Simulation summary

[r2SCAN+rVV10] LuLi3I6 (P-31m): theoretical energy band gap = 3.75 eV
[DD-RSH-CAM with spin-orbit coupling] AgLi2Na2Cl5 (Immm): theoretical energy band gap = 6.48 eV
[HSE06] Cs2RbNaO4 (C2): theoretical energy band gap = 3.45 eV
[HSE06] antifluorite lithium telluride (Fm-3m), ε_[111] = +1.2%, uniaxial: theoretical energy band gap = 3.58 eV
[HSE06] InOF (Fddd): theoretical energy band gap = 3.11 eV
[HSE06] MgRbHF2 (Pmma): theoretical energy band gap = 5.81 eV
[r²SCAN] delafossite copper(I) aluminate (R-3m): theoretical energy band gap = 2.25 eV
[HSE06] HgNaPO4 (Cmcm): theoretical energy band gap = 2.89 eV
[r²SCAN] Be2PbN2 (I4/mcm): theoretical energy band gap = 0.43 eV
[HSE06] high-temperature tetragonal NiLa2O4: theoretical energy band gap = 2.57 eV [observed: band gap = 4.0 eV (K2NiF4 type)]
[r2SCAN+rVV10] Al2Zn3Te6 (R3): theoretical energy band gap = 2.16 eV
[DD-r2SCANH with spin-orbit coupling] BiTeF (P63mc): theoretical energy band gap = 0.97 eV